First-principles data

Q: What does MACE-MPA-0 (machine-learned potential) give for MgCdZnO3 (C2/m)?
A: The unit cell volume (Z = 4) is 269.4 Å³.

Task: estimate the PET-OMat-S (machine-learned potential) result for trigonal SnInSrH (P3m1, No. 156).
Answer: unit cell volume (Z = 1) 100.6 Å³ and volume per atom 25.15 Å³